Calculated properties

Compound; Space group; System; Functional; Mean lattice thermal conductivity at 200 K by the Boltzmann equation in a learned potential [W/(m K)]; Lattice thermal conductivity in its best direction at 200 K by the Boltzmann equation in a learned potential [W/(m K)]; Lattice thermal conductivity in its worst direction at 200 K by the Boltzmann equation in a learned potential [W/(m K)]; Ratio of the best direction's lattice thermal conductivity to the worst's at 200 K by the Boltzmann equation in a learned potential; Mean lattice thermal conductivity with one isotope of each element at 200 K by the Boltzmann equation in a learned potential [W/(m K)]; Mean width of the phonons, as a share of their frequency, at 200 K by the Boltzmann equation in a learned potential [%]
orthorhombic HgSO4 (mercuric sulfate); Pmn2_1; temperature: 200; Boltzmann equation in PET-MAD, on a structure that the potential relaxed and DFT didn't; 1.29; 1.48; 1.18; 1.25; 1.29; 6.8